Ac1 Na1 O6 Os1 (P312, trigonal) by r2SCAN -> formation energy relative to the convex hull 22 meV atom⁻¹, cohesive energy of the solid 5.23 eV per atom, D_calc 6.63 g/cm³, ΔEf with SOC -1.924 eV per atom
RbGaVF6 (P312) by r2SCAN+U -> formation energy relative to the convex hull 19 meV atom⁻¹, D_calc 3.54 g/cm³
Ba1 Cl1 Cu1 O4 P1 (P2_12_12_1, orthorhombic) by r2SCAN+U -> formation energy relative to the convex hull 0.0 meV atom⁻¹, D_calc 4.40 g/cm³
Bi2 Mn1 Na3 S6 (C2/m, monoclinic) by r2SCAN -> formation energy relative to the convex hull 48 meV atom⁻¹, cohesive energy of the solid 3.32 eV per atom, D_calc 4.57 g/cm³, ΔEf with SOC -0.860 eV per atom
monoclinic silicon pyrophosphate by r2SCAN -> formation energy relative to the convex hull 0.0 meV atom⁻¹, cohesive energy of the solid 5.64 eV per atom, D_calc 3.03 g/cm³; vs measured: SiP2O7 (AIII, monoclinic, P21/c): density 3.046 g/cm³ (single crystal, X-ray density, X-ray diffraction)
CsNa2AuO2 (Pnnm) by r2SCAN -> formation energy relative to the convex hull 0.0 meV atom⁻¹, cohesive energy of the solid 3.17 eV per atom, D_calc 5.67 g/cm³, ΔEf with SOC -1.181 eV per atom
F6 Mo1 Sc1 (Fm-3m, cubic) by r2SCAN+U -> formation energy relative to the convex hull 6 meV atom⁻¹, D_calc 3.14 g/cm³
Br1 Cl2 Cs2 I1 Sn1 (I4mm, tetragonal) by r2SCAN+rVV10 -> formation energy relative to the convex hull 7 meV atom⁻¹, cohesive energy of the solid 3.17 eV per atom, D_calc 3.90 g/cm³, ΔEf with SOC -1.651 eV per atom